{"compound": "Sc3Ag4Al2", "space_group": "C2/m", "method": "r2SCAN meta-GGA", "optical absorption per unit volume of a small spherical particle in water between 400 and 700 nm [μm²/μm³]": 26, "optical absorption per unit volume of a small spherical particle in water between 700 and 1350 nm [μm²/μm³]": 5.9}
{"compound": "La2Cu3Zn5", "space_group": "P-4m2, tetragonal", "method": "r2SCAN meta-GGA", "optical absorption per unit volume of a small spherical particle in water between 400 and 700 nm [μm²/μm³]": 23, "optical absorption per unit volume of a small spherical particle in water between 700 and 1350 nm [μm²/μm³]": 3.9}
{"compound": "Ca2NiRh3Sn4", "space_group": "P-4m2", "method": "r2SCAN meta-GGA", "optical absorption per unit volume of a small spherical particle in water between 400 and 700 nm [μm²/μm³]": 30, "optical absorption per unit volume of a small spherical particle in water between 700 and 1350 nm [μm²/μm³]": 5.6}
{"compound": "VCo9Al2", "space_group": "P4/mmm, tetragonal", "method": "r2SCAN meta-GGA", "optical absorption per unit volume of a small spherical particle in water between 400 and 700 nm [μm²/μm³]": 13, "optical absorption per unit volume of a small spherical particle in water between 700 and 1350 nm [μm²/μm³]": 3.2}